Within r²SCAN, Fe3 Ir1 Ni4 (C2/m, no. 12) is found to have a DOS at EF with SOC of 0.56 per eV per atom and a cohesive energy with SOC of 4.91 eV/atom. Within r²SCAN, Ca2Pd4SnSb3 (P-4m2) is found to have a DOS at EF with SOC of 0.50 per eV per atom.